{"formula": "MnTaO4", "sg": "I41md", "xc": "DFT (r2SCAN)", "conventional cell volume [Å³]": 267.4, "number of formula units Z": 4}
{"formula": "LaCu4In", "sg": "F-43m", "xc": "DFT (PBEsol)", "unit-cell volume [Å³]": 388.3, "number of atoms in the cell": 24, "volume per atom [Å³]": 16.18}